DFT results

- HfVSe$_3$Te (space group Pm): rev-vdW-DF2 (remark: doubtful: the cell isn't fully relaxed) cell volume 282.6 Å³, number of formula units Z 2
- Li8SnGeO8 (space group Amm2): PET-MAD-S 1.6 (machine-learned potential) unit cell volume 360.4 Å³, number of formula units Z 2, volume per atom 10.01 Å³
- MgZr (space group P$\bar{6}$m2): PBE unit-cell volume 44.76 Å³, number of formula units Z 1
- Y$_2$PaMoO$_8$ (space group Cmmm): r2SCAN unit cell volume 337.2 Å³, number of atoms in the cell 24
- AgTi (space group I41/amd): PBEsol unit cell volume 132.7 Å³, number of formula units Z 4, volume per atom 16.59 Å³
- Sc$_3$Al$_2$GaN$_6$ (space group P3m1): r2SCAN+D3(BJ) conventional cell volume (Z = 1) 148.7 Å³
- IrIn (space group C2/m): PET-OMAD-S (machine-learned potential) unit cell volume (20 atoms) 358.9 Å³
- TiTaNb$_2$ (space group P4mm): r2SCAN unit-cell volume 71.00 Å³, number of formula units Z 1, volume per atom 17.75 Å³
- rutile MnF$_2$ (space group P4$_2$/mnm): RPBE unit cell volume 85.08 Å³, number of atoms in the cell 6, volume per atom 14.18 Å³
- NiCl (space group Fm-3m): PBE conventional cell volume (Z = 4) 123.8 Å³
- Mn$_3$Fe (space group P6$_3$/mmc): HSE06 cell volume 79.64 Å³, number of formula units Z 2
- Cd3HgSTe3 (space group Ima2): MACE-MPA-0 (machine-learned potential) unit-cell volume 1084 Å³, number of atoms in the cell 32, volume per atom 33.87 Å³